PBEsol barriers and modes in the five-frequency model gives Sn in Cu at 375 °C a log₁₀ solute diffusivity (cm²/s) of -15.89.